Crystal & Symmetry & Case & Theory & Average lattice thermal conductivity of the isotopically pure crystal at 300 K (BTE, r2SCAN+U) [W/(m K)] & 4-phonon to total scattering rate ratio τ_4ph⁻¹/τ_tot⁻¹ for heat-carrying modes (phonon BTE, r2SCAN+U, 300 K) [%] & Λ50 (r2SCAN+U phonon BTE, 300 K) [nm] \\
\hline
Cu2Ta3NbO11 & Cc, No. 9 & temperature: 300 & r²SCAN+U & 2.13 & 17.1 & 6.1 \\